First-principles data

In6AlN6Sb (space group R3m) | MACE-MPA-0 (machine-learned potential) | C44 12.78 GPa | Hill-averaged Poisson ratio 0.310 | longitudinal sound speed in the polycrystalline material 3.833 km/s | polycrystalline transverse sound velocity 2.012 km/s | elastic-constant Debye temperature T_D 254.4 K
DyNiBi (space group F-43m) | Boltzmann equation in r2SCAN | relative coherence contribution to the lattice thermal conductivity at 300 K (BTE, r2SCAN) 0.69 % | κ_L,max/κ_L,min at 300 K (r2SCAN, BTE) 1.00 | 300 K lattice thermal conductivity (LTC) in the lowest-κ direction from r2SCAN Boltzmann transport calculations 10.48 W/(m K) | mean phonon Γ/ω at 300 K (r2SCAN BTE) 0.75 % | lattice thermal conductivity (κ_xx + κ_yy + κ_zz)/3 at 300 K in r2SCAN 10.5 W/(m K)